Formula; Symmetry; Method; Result
CsCl-type LuHg; -; r2SCAN; "volume of the conventional unit cell 47.59 Å³; number of formula units Z 1"
B1 ScN; -; LDA; "volume of the conventional unit cell 86.78 Å³; number of atoms in the cell 8"
Al₂Cu; #123; EAM (force field); "volume of the conventional unit cell 51.78 Å³; number of atoms in the cell 3"
MnCrO₃; #73; r2SCAN+U; volume of the conventional unit cell (Z = 16) 824.0 Å³